Simulation summary

* TaHfTe$_{4}$ (space group C2/m, monoclinic): r2SCAN+rVV10 (remark: metallic, and in good metals electrons carry most of the heat) K/μ 1.37, longitudinal elastic wave velocity (v$_{l}$) 2.71 km s⁻¹, transverse sound velocity 1.65 km s⁻¹, mean sound velocity v$_{m}$ 1.82 km s⁻¹, Θ$_{D}$ 177 K, κ$_{L}$,min 0.36 W/(m K)
* PrMgSn (space group I4/mmm): DFT (r2SCAN) (remark: metallic, and in good metals electrons carry most of the heat) K/μ 1.45, longitudinal elastic wave velocity (v$_{l}$) 4.39 km s⁻¹, transverse sound velocity 2.63 km s⁻¹, mean sound velocity v$_{m}$ 2.91 km s⁻¹, Θ$_{D}$ 286 K, κ$_{L}$,min 0.58 W/(m K)
* AuCa (space group Pnma, orthorhombic): DFT (r2SCAN) (remark: metallic, and in good metals electrons carry most of the heat) K/μ 2.46, longitudinal elastic wave velocity (v$_{l}$) 3.26 km s⁻¹, transverse sound velocity 1.67 km s⁻¹, mean sound velocity v$_{m}$ 1.87 km s⁻¹, Θ$_{D}$ 190 K, κ$_{L}$,min 0.43 W/(m K)
* Al$_{2}$Pt$_{6}$Ni (space group Fmmm, orthorhombic): DFT (r2SCAN) (remark: metallic, and in good metals electrons carry most of the heat) K/μ 2.85, longitudinal elastic wave velocity (v$_{l}$) 4.53 km s⁻¹, transverse sound velocity 2.21 km s⁻¹, mean sound velocity v$_{m}$ 2.49 km s⁻¹, Θ$_{D}$ 305 K, κ$_{L}$,min 0.85 W/(m K)
* YRh2P (space group Cmcm): DFT (r2SCAN) (remark: metallic, and in good metals electrons carry most of the heat) K/μ 2.45, longitudinal elastic wave velocity (v$_{l}$) 5.68 km s⁻¹, transverse sound velocity 2.92 km s⁻¹, mean sound velocity v$_{m}$ 3.27 km s⁻¹, Θ$_{D}$ 379 K, κ$_{L}$,min 0.97 W/(m K)
* Ta$_{2}$O$_{5}$ (ditantalum pentoxide) (space group Cm, monoclinic): DFT (r2SCAN) K/μ 1.88, longitudinal elastic wave velocity (v$_{l}$) 5.56 km s⁻¹, transverse sound velocity 3.10 km s⁻¹, mean sound velocity v$_{m}$ 3.46 km s⁻¹, Θ$_{D}$ 440 K, κ$_{L}$,min 1.2 W/(m K); vs observed: Ta2O5 (phase not stated): longitudinal speed of sound 4.8 km/s (textured polycrystalline sputtered film), transverse speed of sound 2.6 km/s (textured sputtered film, surface acoustic waves)
* Mn$_{2}$MgS$_{4}$ (space group P2/m, monoclinic): DFT (r2SCAN) K/μ 1.23, longitudinal elastic wave velocity (v$_{l}$) 5.24 km s⁻¹, transverse sound velocity 3.27 km s⁻¹, mean sound velocity v$_{m}$ 3.60 km s⁻¹, Θ$_{D}$ 405 K, κ$_{L}$,min 0.93 W/(m K)
* SnAsSe3 (space group P63mc): r2SCAN+rVV10 (remark: metallic, and in good metals electrons carry most of the heat) K/μ 2.36, longitudinal elastic wave velocity (v$_{l}$) 3.30 km s⁻¹, transverse sound velocity 1.72 km s⁻¹, mean sound velocity v$_{m}$ 1.92 km s⁻¹, Θ$_{D}$ 197 K, κ$_{L}$,min 0.44 W/(m K)